DFT results

| crystal | space group | theory | result |
|---|---|---|---|
| BiAlGaInSb$_{2}$ | P3m1 | r²SCAN | net magnetic moment 0.00 μB per formula unit |
| TlAlF4 | P4/mmm | r²SCAN | magnetic moment 0.00 μB per formula unit |